Ca5FeO6 in #12, at 300 K / r2SCAN+U / phonon frequency below which 50% of the heat is carried: 71 cm^-1 / phonon frequency below which 90% of the heat is carried: 274 cm^-1
KSi2N3 in #36, at 300 K / r2SCAN meta-GGA / phonon frequency below which 50% of the heat is carried: 112 cm^-1 / phonon frequency below which 90% of the heat is carried: 343 cm^-1